Simulation summary

| formula | space group | system | functional | result |
|---|---|---|---|---|
| Bi2SnSb2 | P-3m1 | start: r²SCAN | G0W0@r2SCAN | hot-electron lifetime at 2 eV (G0W0) 10.9 fs; single-shot GW inelastic MFP of excited electrons at 2 eV 8.7 nm; single-shot GW inelastic MFP of excited electrons at 5 eV 1.6 nm |
| IrCaSi3 | I4mm | - | G0W0@r2SCAN | hot-electron lifetime at 2 eV (G0W0) 12.3 fs; single-shot GW inelastic MFP of excited electrons at 2 eV 9.4 nm; single-shot GW inelastic MFP of excited electrons at 5 eV 1.4 nm; G0W0 quasiparticle lifetime of holes 2 eV below the Fermi level 7.3 fs; inelastic scattering length of holes at 2 eV in the G0W0 approximation 2.9 nm |
| Sn4As | R-3m | start: r²SCAN | G0W0@r2SCAN | hot-electron lifetime at 2 eV (G0W0) 9.1 fs; single-shot GW inelastic MFP of excited electrons at 2 eV 13.6 nm; G0W0 quasiparticle lifetime of holes 2 eV below the Fermi level 8.2 fs; inelastic scattering length of holes at 2 eV in the G0W0 approximation 7.5 nm; single-shot GW inelastic MFP of excited electrons at 5 eV 2.8 nm |
| AgSb2As | P4mm | - | G0W0@r2SCAN | hot-electron lifetime at 2 eV (G0W0) 7.3 fs; single-shot GW inelastic MFP of excited electrons at 2 eV 8.2 nm; single-shot GW inelastic MFP of excited electrons at 5 eV 2.4 nm; G0W0 quasiparticle lifetime of holes 2 eV below the Fermi level 6.5 fs; inelastic scattering length of holes at 2 eV in the G0W0 approximation 6.6 nm |